First-principles data

Calculations on rubidium germanium chloride [P213, No. 198] with r²SCAN yield a total magnetic moment per formula unit of 0.00 μB. Calculations on YMgNi4 [F-43m] with r²SCAN (remark: the magnetic order is undecided) yield a total magnetic moment per formula unit of 0.47 μB. Calculations on B2AsP [I-42d, No. 122] with r2SCANh yield a total magnetic moment per formula unit of 0.00 μB. Calculations on AuGaS2 [Ibam, No. 72] with r2SCAN+rVV10 yield a total magnetic moment per formula unit of 0.00 μB. With r²SCAN, we obtain for Mo2Si2N5 [R3m, No. 160] a total magnetic moment per formula unit of 0.00 μB. Calculations on NpAsTe [P4/nmm, No. 129] with optB86b-vdW+SOC (remark: other calculations of this phase find no net moment) yield a total magnetic moment per formula unit of 3.14 μB. With GGA-PBE, we obtain for MgGa2Br4 [Fd-3m, No. 227] a total magnetic moment per formula unit of 0.00 μB. Calculations on InTaO3 [C2/m, No. 12] with HSE yield a total magnetic moment per formula unit of 0.00 μB.